| Formula | Space group | Case | Theory | Result |
|---|---|---|---|---|
| RbTlPdF3Br | Pm | +1% biaxial strain in the (001) plane | DFT-PBEsol | lowest optical-branch frequency at the BZ center (negative for an imaginary mode) 18.04 cm-1; average high-frequency dielectric constant 3.371; direction-averaged n(0) 1.836 |
| Rb2LiAsI6 | No. 79 | - | r²SCAN+rVV10 | Rb 4p PDOS per atom integrated over occupied states 6.0; rubidium 4p band centre (filled states only, valence band top at zero) -10.11 eV; As 4s PDOS per atom integrated over occupied states 2.0; arsenic 4s band centre (filled states only, valence band top at zero) -10.05 eV; As 4p PDOS per atom integrated over occupied states 2.7; I 5p PDOS per atom integrated over occupied states 5.4 |